Computed values

Compound, Symmetry, Functional, Result
RbLiHgCl4, No. 82, HSEsol, unit cell volume 415.1 Å³; number of formula units Z 2
inverse Heusler Fe2CoGa, -, HSE06+D3, unit cell volume 189.6 Å³; number of atoms in the cell 16